compound, symmetry, theory, result
hexagonal HfIrSn intermetallic, P6̄2m, r2SCAN, convex hull distance ΔE_hull 43 meV/atom; cohesive energy per atom 6.33 eV atom⁻¹; density of states at the Fermi level 0.17 per eV per atom; bare Sommerfeld coefficient 1.20 mJ/(mol K²); density ρ 14.28 g cm⁻³; formation enthalpy with spin-orbit coupling -0.750 eV atom⁻¹
La2YAu, Imm2, r2SCAN, convex hull distance ΔE_hull 101 meV/atom; cohesive energy per atom 4.25 eV atom⁻¹; density of states at the Fermi level 1.12 per eV per atom; bare Sommerfeld coefficient 10.56 mJ/(mol K²); density ρ 7.50 g cm⁻³; formation enthalpy with spin-orbit coupling -0.416 eV atom⁻¹
Pt3Au, Pm-3m, r2SCAN, convex hull distance ΔE_hull 49 meV/atom; cohesive energy per atom 5.07 eV atom⁻¹; density of states at the Fermi level 0.85 per eV per atom; bare Sommerfeld coefficient 8.00 mJ/(mol K²); density ρ 20.57 g cm⁻³; formation enthalpy with spin-orbit coupling 0.042 eV atom⁻¹
Sr3Cu6Ga5, Immm, r2SCAN, convex hull distance ΔE_hull 70 meV/atom; cohesive energy per atom 3.34 eV atom⁻¹; density of states at the Fermi level 0.40 per eV per atom; bare Sommerfeld coefficient 13.3 mJ/(mol K²); density ρ 6.19 g cm⁻³
orthorhombic Mg₅Rh₂Ag intermetallic, Pbam, r2SCAN, convex hull distance ΔE_hull 73 meV/atom; cohesive energy per atom 3.09 eV atom⁻¹; density of states at the Fermi level 0.49 per eV per atom; bare Sommerfeld coefficient 9.28 mJ/(mol K²); density ρ 5.38 g cm⁻³
orthorhombic La₈In₂Sn intermetallic, Immm, r2SCAN, convex hull distance ΔE_hull 79 meV/atom; cohesive energy per atom 4.00 eV atom⁻¹; density of states at the Fermi level 0.97 per eV per atom; bare Sommerfeld coefficient 25.1 mJ/(mol K²); density ρ 6.50 g cm⁻³; formation enthalpy with spin-orbit coupling -0.409 eV atom⁻¹
Sr2Pd6PTe, Pmmn, r2SCAN, convex hull distance ΔE_hull 96 meV/atom; cohesive energy per atom 4.15 eV atom⁻¹; density of states at the Fermi level 0.32 per eV per atom; bare Sommerfeld coefficient 7.6 mJ/(mol K²); density ρ 7.69 g cm⁻³; formation enthalpy with spin-orbit coupling -0.756 eV atom⁻¹
hexagonal Y₃CuGa₃Ge₂ (yttrium copper gallium germanide), P6̄2m, r2SCAN, convex hull distance ΔE_hull 59 meV/atom; cohesive energy per atom 4.33 eV atom⁻¹; density of states at the Fermi level 0.35 per eV per atom; bare Sommerfeld coefficient 7.47 mJ/(mol K²); density ρ 6.45 g cm⁻³